Q: What does HSE06 give for Nb2Ni2SiGe (Imma)?
A: The volume is 13.7 Å³ per atom.